DFT results

r2SCAN meta-GGA run on Ag₃La₂ [I4/mmm] finished: nearest-neighbour Ag–Ag distance = 2.98 angstrom, minimum lanthanum–silver bond distance d_min = 3.17 angstrom